* SrIrZnGa (space group R3m), 193Ir Mössbauer spectroscopy: r²SCAN Ir IS vs. Ir metal 0.58 mm/s
* Ba2TiNbO6 (space group Fm-3m): r²SCAN net magnetization 0.00 μB/atom
* L11 PtCu (space group R-3m), at 6 GPa: PBEsol lowest zone-centre optic mode frequency (negative when imaginary) 120.9 cm-1
* Rh4Ge3As (space group Pm): r²SCAN heat of formation -0.58 eV atom⁻¹
* CaAuGaAl (space group C2/m): r²SCAN C46 -0.1 GPa
* TaNb4C4 (space group I4/m), (001) surface: r²SCAN surface formation energy 1.86 J m⁻²
* NpBr3 (space group Cmcm): r2SCAN+rVV10 C11 65.9 GPa, C12 16.4 GPa, C13 25.6 GPa, C22 25.3 GPa, C23 9.5 GPa, C33 75.7 GPa
* Rb3GaBi2 (space group Ibam): r2SCAN+rVV10 principal component of the electric field gradient at the gallium site 0.71 ×10²¹ V/m², EFG asymmetry parameter η at the Ga site 0.24, magnitude of the Ga quadrupole coupling constant 2.92 MHz, highest ν_NQR(Ga) 1.47 MHz, principal component of the electric field gradient at the bismuth site -58.5 ×10²¹ V/m², EFG asymmetry parameter η at the Bi site 0.36